Calculated properties

Crystal & Method & Valence band discontinuity ΔE_v (positive if higher in TiNiSn) [eV] & Conduction band discontinuity ΔE_c (positive if higher in TiNiSn) [eV] \\
\hline
TiNiSn(110)/GaAs(110) interface & r²SCAN+rVV10 with HSE06 band edges & 0.512 & -0.198 \\